DFT results

| Formula | Symmetry | Theory | Absolute deviation of the functional's formation energy E_f from the RPA value [eV atom⁻¹] |
|---|---|---|---|
| Sc3GeS2 | Immm | derived from ABINIT (r2SCAN) and from the RPA on formation and cohesion (on r2SCAN's orbitals) | 0.077 |